In3Ca4Ge in Pmm2, no. 25 was studied in r²SCAN, where its colour CIELAB (L*) equals 77, its colour CIELAB (a*) equals 0.00, its colour CIELAB (b*) equals 6 and its colour CIELAB (C*) equals 6.
BaRu3Ge6 in Cmcm was studied in r²SCAN, where its colour CIELAB (L*) equals 72, its colour CIELAB (a*) equals 0.00, its colour CIELAB (b*) equals -3 and its colour CIELAB (C*) equals 3.
Within r2SCAN+rVV10, La3BiN in Pm-3m is found to have a colour CIELAB (L*) of 60, a colour CIELAB (a*) of 28, a colour CIELAB (b*) of -5 and a colour CIELAB (C*) of 28.
Within r²SCAN, Sn2VNb4 in R-3m, no. 166 is found to have a colour CIELAB (L*) of 78, a colour CIELAB (a*) of 1, a colour CIELAB (b*) of 3 and a colour CIELAB (C*) of 3.